Simulation summary

According to r2SCAN, quasi-harmonic to first order, trigonal MnCd$_2$Te$_3$ (space group P3m1) has a mean linear thermal expansion coefficient at 300 K from r2SCAN of 5.3 ppm/°C, a linear thermal expansivity α averaged from 300 K to 1000 K using the r2SCAN meta-GGA of 5.6 ppm/°C, an average Grüneisen parameter at 300 K (r2SCAN) of 0.53 and an α$_V$ B$_T$ (300 K, r²SCAN) of 0.63 MPa/K.